First-principles data

Compound	Space group	Case	Method	Remark	net magnetization [μB per atom]
monoclinic ordered FeI2.5Br0.5	No. 8	on the lattice of Ir2I5Br	HSE	-	1.25
Mn4Fe2AlGa	Pmmm	2 + 2 superlattice	vdW-DF	-	1.40
monoclinic barium strontium nickel oxide (BaSr2NiO4)	No. 15	-	PBEsol+SOC	-	0.25
(111)-oriented cubic intermetallic CoCu2 surface	No. 225	6.3 Å film	GGA-PBEsol	-	0.60
trigonal manganese mercury sulfide (MnHgS2)	No. 156	on the lattice of CdHgS2	GGA-PBEsol	-	1.25
trigonal cadmium indium molybdenum sulfide (Cd2In3Mo2S4)	No. 164	-	r2SCAN+rVV10	-	0.00
rhombohedral barium calcium ruthenium oxide (Ba3CaRuO6)	No. 167	-	r²SCAN	-	0.00
tetragonal yttrium manganese iridium silicide (YMnIrSi2)	No. 119	-	r²SCAN	-	0.00
orthorhombic BiFe2AsO6	No. 36	-	r2SCAN+U	-	0.00
monoclinic manganese titanium tin oxide (Mn3Ti3Sn2O16)	No. 8	-	r2SCAN+U	-	0.00
monoclinic Na2P2S6	No. 11	-	r²SCAN	-	0.00
CrTi2HfN4	Cmmm	+1% uniaxial strain along [010]	WC	-	0.13
monoclinic strontium bismuth ruthenium oxide (Sr2Bi3RuO12)	No. 12	-	r²SCAN	-	0.00
tetragonal ordered ZrCoGa1.5Al3.5	No. 107	-	r²SCAN	-	0.00
tetragonal CrSnGeO6	No. 102	-	r2SCAN+U	-	0.22
trigonal indium germanide (In7Ge3)	No. 147	-	GGA-PBEsol	-	0.00
monoclinic manganese(II) arsenate (Mn3(AsO4)2)	No. 14	-	HSE	the magnetic order is undecided	0.38